L10 MnPd | DFT (PBE) (remark: not the ground state) | total spin moment per formula unit: 4.44 μB
Ca2MnN2 (C2/m) | AM05 (remark: not the ground state) | total spin moment per formula unit: 0.99 μB
Tl2AgI3 (R-3) | DFT (PBE) | total spin moment per formula unit: 0.00 μB
RuGa15Bi8P8 (P1) | HSEsol | total spin moment per formula unit: 0.00 μB
LaCo2Ga2B (P4/mmm) | hybrid DFT (HSE06) | total spin moment per formula unit: 2.10 μB
Ga5Pu3O12 (Ia-3d) | DFT (r2SCAN) (remark: the magnetic order is undecided) | total spin moment per formula unit: 5.0 μB
Ti2NbNi2 (P4/mbm) | DFT (r2SCAN) | total spin moment per formula unit: 0.81 μB
Sc2Hf6N7 (Fm-3m) | DFT-LDA | total spin moment per formula unit: 0.00 μB
Cu3MgGe2O8 (P4_32_12) | r²SCAN+U | total spin moment per formula unit: 0.50 μB
C6H12CuN2O4 (P2_1/c) | r²SCAN+rVV10 | total spin moment per formula unit: 0.00 μB
ReRhP2 (C2/m) | r²SCAN+rVV10 | total spin moment per formula unit: 0.00 μB
URh2Ge2 (I4/mmm) | DFT-LDA | total spin moment per formula unit: 0.00 μB